CrRb3I5Cl (Amm2, #38) was studied in r²SCAN with spin-orbit coupling, self-consistent, where its self-consistent r2SCAN magnetocrystalline anisotropy constant K equals 0.42 MJ/m³ and its magnetocrystalline anisotropy energy (MAE) per magnetic atom from self-consistent r²SCAN calculations equals 1.159 meV.

MnHfP (Pnma, #62) was studied in r²SCAN with spin-orbit coupling, self-consistent, where its self-consistent r2SCAN magnetocrystalline anisotropy constant K equals 0.42 MJ/m³.

Within r²SCAN with spin-orbit coupling, self-consistent, AlMnIr2 (Cmcm, #63) is found to have a self-consistent r2SCAN magnetocrystalline anisotropy constant K of 1.08 MJ/m³ and a magnetocrystalline anisotropy energy (MAE) per magnetic atom from self-consistent r²SCAN calculations of 0.370 meV.

OsFeCl8 (Cmcm, #63) was studied in r²SCAN with spin-orbit coupling, self-consistent, where its self-consistent r2SCAN magnetocrystalline anisotropy constant K equals 1.14 MJ/m³ and its magnetocrystalline anisotropy energy (MAE) per magnetic atom from self-consistent r²SCAN calculations equals 0.912 meV.

hexagonal Laves phase Fe2Ta was studied in r²SCAN with spin-orbit coupling, self-consistent, where its self-consistent r2SCAN magnetocrystalline anisotropy constant K equals 0.56 MJ/m³ and its magnetocrystalline anisotropy energy (MAE) per magnetic atom from self-consistent r²SCAN calculations equals 0.071 meV.

BiMnLi (P4/nmm, #129) was studied in r²SCAN with spin-orbit coupling, self-consistent, where its self-consistent r2SCAN magnetocrystalline anisotropy constant K equals 6.33 MJ/m³ and its magnetocrystalline anisotropy energy (MAE) per magnetic atom from self-consistent r²SCAN calculations equals 2.644 meV.